With r²SCAN, we obtain for CsBaLaWO6 (F-43m) a net magnetic moment μ of 0.00 Bohr magnetons per atom.
With r²SCAN, we obtain for Li2BaTiTe4 (I-42m) a net magnetic moment μ of 0.00 Bohr magnetons per atom.
Calculations on Sr4N2IBr (R-3m) with r2SCAN+rVV10 yield a net magnetic moment μ of 0.00 Bohr magnetons per atom.
Calculations on CsC2O2 (C2/m) with r2SCAN+rVV10 yield a net magnetic moment μ of 0.00 Bohr magnetons per atom.
With vdW-DF3-opt2, we obtain for magnesium selenite (MgSeO3) (R-3) a net magnetic moment μ of 0.00 Bohr magnetons per atom.
Calculations on Ra2CaCl6 (Immm) with r2SCAN+rVV10 yield a net magnetic moment μ of 0.00 Bohr magnetons per atom.
With r2SCAN+rVV10, we obtain for NaLi3Zn2I8 (P21/m) a net magnetic moment μ of 0.00 Bohr magnetons per atom.
With r2SCAN+rVV10, we obtain for Cs2AgI5 (Pmm2) a net magnetic moment μ of 0.00 Bohr magnetons per atom.
With r2SCAN+rVV10, we obtain for Pa2RhSb4 (P-4m2) a net magnetic moment μ of 0.00 Bohr magnetons per atom.
With PBEsol, we obtain for sodium hydroxide (NaOH) (Cmc21) a net magnetic moment μ of 0.00 Bohr magnetons per atom.
Calculations on Bi2NiO6 (P42/mnm) with r2SCAN+U yield a net magnetic moment μ of 0.00 Bohr magnetons per atom.
Calculations on K2PdBi2 (Cmmm) with r2SCAN+rVV10 yield a net magnetic moment μ of 0.00 Bohr magnetons per atom.